Formula  Symmetry  System  Functional  Mean bond length at the C site for 6-fold coordination [Å]  Mean bond length at the B site for 6-fold coordination [Å]
Sc6BC  P2/m  1 + 1 superlattice  GGA-PBEsol  2.247  2.373